SrRu2P2 in I4/mmm; DFT-r2SCAN; unit cell volume (Z = 2): 184.2 Å³
ZrTiSi2O8 in P-4m2; LAK; unit-cell volume: 264.3 Å³; number of atoms in the cell: 12; volume per atom: 22.02 Å³
BeMg3Se4 in I-42m; PBEsol+D3(BJ); unit cell volume (16 atoms): 364.8 Å³
BaAs2 in P21/m; DFT-PBEsol; conventional cell volume: 166.0 Å³; number of formula units Z: 2
GaBNSb in R3m; rev-vdW-DF2; volume of the unit cell (hexagonal axes, 12 atoms): 184.7 Å³
LaLuAl2O6 in R32; DFT-r2SCAN; unit-cell volume (hexagonal axes, 30 atoms): 313.5 Å³
orthorhombic perovskite CaMnO3; DFT-r2SCAN; unit cell volume: 204.8 Å³; number of formula units Z: 4; volume per atom: 10.24 Å³
ScHf3Pt12 in P4/mmm; DFT-r2SCAN; cell volume: 256.0 Å³; number of atoms in the cell: 16; volume per atom: 16.00 Å³
RbAlMo2O8 in P-3; DFT-r2SCAN; unit-cell volume: 198.7 Å³; number of formula units Z: 1; volume per atom: 16.56 Å³
Ga4P3As in Amm2; DFT-PBEsol; unit cell volume (16 atoms): 331.4 Å³
In2ZrBr6 in R-3; r2SCAN+rVV10; volume of the unit cell (hexagonal axes): 860.8 Å³; number of formula units Z: 3; volume per atom: 31.88 Å³
Eu2Pt2In in C2/c; DFT-PBE; volume of the unit cell (Z = 4): 483.4 Å³; volume per atom: 24.17 Å³
VIrGe in F-43m; DFT-r2SCAN; cell volume V: 194.8 Å³; number of formula units Z: 4
Ni2Pt3Cu in P4/mmm; DFT-r2SCAN; unit cell volume: 79.56 Å³; number of atoms in the cell: 6
NbTa3 in P4/mmm; DFT-PBEsol; unit cell volume: 70.50 Å³; number of atoms in the cell: 4
CoPd2Pt in R3m; EAM (force field); unit cell volume (hexagonal axes): 166.7 Å³; number of formula units Z: 3